First-principles data

Ti4V2Si3C3 (C2/c, No. 15)
functional: DFT (r2SCAN)
energy above the convex hull: 45 meV per atom
atomization energy per atom: 6.20 eV/atom
D(E_F): 0.43 per eV per atom
Sommerfeld parameter γ from the bare DOS at E_F: 12.1 mJ/(mol K²)
D_calc: 4.68 g/cc

SrLu3AlSiO9 (P2_1/c, No. 14)
functional: r2SCAN, harmonic, at constant volume
r2SCAN harmonic phonon heat capacity at 298 K: 278 J/(mol K)

Ba2ZnAl4Ge3 (P-4m2, No. 115)
functional: DFT (r2SCAN)
energy above the convex hull: 92 meV per atom
atomization energy per atom: 3.51 eV/atom
D(E_F): 0.25 per eV per atom
Sommerfeld parameter γ from the bare DOS at E_F: 5.9 mJ/(mol K²)
D_calc: 4.87 g/cc

PdSn3 co-doped with Pt (4 of 8 Pd sites) and Sb (12 of 24 Sn sites)
functional: DFT (r2SCAN)
remark: it fails the test of stability
ΔV/V on formation from the elements: -6.20 %
formation enthalpy: -0.247 eV/atom
E_hull (compound itself excluded from the hull): 0.12 eV/atom